| compound | symmetry | method | result |
|---|---|---|---|
| alumotantite (aluminum tantalate) | - | DFT-r2SCAN | cell volume V (Z = 4) 240.2 Å³ |
| orthorhombic NiFeHfO5 | Pbam | r2SCAN+U | cell volume V 317.4 Å³; number of atoms in the cell 32 |
| monoclinic Au4Cu2Li3 | C2/m | DFT-r2SCAN | cell volume V 265.2 Å³; number of formula units Z 2 |
| tetragonal Mg3ZnO4 | P4/nmm | SevenNet-0 (machine-learned potential) | cell volume V 156.5 Å³; number of atoms in the cell 16 |